formula & symmetry & case & method & phonon-limited resistivity at 300 K along the best direction in r2SCAN, with any correction for spin-orbit coupling [μΩ cm] & ratio of the highest to the lowest resistivity by direction in r2SCAN, with any correction for spin-orbit coupling & phonon-limited resistivity at 77 K by Ziman's formula [μΩ cm] & rise of the phonon-limited resistivity with temperature at 300 K in r2SCAN, with any correction for spin-orbit coupling [% per K] & Drude lifetime of the electrons at 300 K in r2SCAN, with any correction for spin-orbit coupling [fs] & plasma energy in r2SCAN, with any correction for spin-orbit coupling [eV] \\
\hline
Ni3ZnSi2 & P6/mmm & spin-orbit: if heavy & DFT-r2SCAN & 7.02 & 5.78 & 2.25 & 0.372 & 10.9 & 5.36 \\